First-principles data

1. Mn1 S10 Ta4 (space group R3m): r2SCAN+rVV10 number of electrons in occupied 3d states per Mn atom 5.4, band center ε_3d − E_F of occupied Mn states -2.92 eV, number of electrons in occupied 5d states per Ta atom 3.8, number of electrons in occupied 3p states per S atom 4.4, band center ε_3p − E_F of occupied S states -3.33 eV
2. In4 La1 Na1 Pd2 (space group Amm2): DFT (r2SCAN) number of electrons in occupied 5s states per In atom 1.1, band center ε_5s − E_F of occupied In states -5.78 eV, number of electrons in occupied 5p states per In atom 2.1, band center ε_5p − E_F of occupied In states -2.69 eV
3. Be1 Lu1 Pt2 (space group Cmcm): DFT (r2SCAN) number of electrons in occupied 5d states per Lu atom 1.9, band center ε_5d − E_F of occupied Lu states -3.41 eV, number of electrons in occupied 4f states per Lu atom 14, band center ε_4f − E_F of occupied Lu states -5.14 eV, number of electrons in occupied 5d states per Pt atom 8.9, band center ε_5d − E_F of occupied Pt states -3.78 eV
4. RbYGeSe3 (space group P21/m): r2SCAN+rVV10 number of electrons in occupied 4p states per Se atom 4.7, Se 4p-band center vs. VBM (occupied states) -2.18 eV
5. Bi4 Br2 Ir1 (space group C2/m): r2SCAN+rVV10 number of electrons in occupied 5d states per Ir atom 8.0, band center ε_5d − E_F of occupied Ir states -3.72 eV, number of electrons in occupied 6s states per Bi atom 1.9, band center ε_6s − E_F of occupied Bi states -11.41 eV, number of electrons in occupied 6p states per Bi atom 2.8, band center ε_6p − E_F of occupied Bi states -3.70 eV
6. F6 In1 K1 Mn1 (space group P-31c): r2SCAN+U number of electrons in occupied 5p states per In atom 0.5, In 5p-band center vs. VBM (occupied states) -4.91 eV, number of electrons in occupied 2p states per F atom 5.7, F 2p-band center vs. VBM (occupied states) -3.89 eV
7. Cl6 Cu1 K1 Mo1 (space group C2/c): r2SCAN+U+rVV10 number of electrons in occupied 3p states per Cl atom 5.5, Cl 3p-band center vs. VBM (occupied states) -2.55 eV
8. Am1 Fe1 O6 Te1 (space group P-31c): r2SCAN+U number of electrons in occupied 5s states per Te atom 0.7, Te 5s-band center vs. VBM (occupied states) -10.78 eV, number of electrons in occupied 5p states per Te atom 1.2, Te 5p-band center vs. VBM (occupied states) -6.83 eV, number of electrons in occupied 2p states per O atom 5.0, O 2p-band center vs. VBM (occupied states) -4.05 eV
9. Mg3VCl8 (space group R-3m): r2SCAN+U+rVV10 number of electrons in occupied 3d states per V atom 3.6, V 3d-band center vs. VBM (occupied states) -0.83 eV, number of electrons in occupied 3p states per Cl atom 5.7, Cl 3p-band center vs. VBM (occupied states) -3.70 eV
10. Al2 Cu1 Ru1 (space group P4/mmm): DFT (r2SCAN) number of electrons in occupied 4d states per Ru atom 7.7, band center ε_4d − E_F of occupied Ru states -2.82 eV, number of electrons in occupied 3d states per Cu atom 9.7, band center ε_3d − E_F of occupied Cu states -4.12 eV, number of electrons in occupied 3p states per Al atom 2.2, band center ε_3p − E_F of occupied Al states -4.52 eV
11. C10H22MnN4O16P4 (space group P-1): r2SCAN+U+rVV10 number of electrons in occupied 2p states per C atom 2.7, C 2p-band center vs. VBM (occupied states) -6.21 eV, number of electrons in occupied 3p states per P atom 1.3, P 3p-band center vs. VBM (occupied states) -6.59 eV, number of electrons in occupied 2p states per O atom 5.0, O 2p-band center vs. VBM (occupied states) -4.47 eV
12. Ba2 In1 Sm1 Te5 (space group Cmc21): r2SCAN+rVV10 number of electrons in occupied 5s states per Te atom 1.8, Te 5s-band center vs. VBM (occupied states) -10.17 eV, number of electrons in occupied 5p states per Te atom 4.8, Te 5p-band center vs. VBM (occupied states) -1.68 eV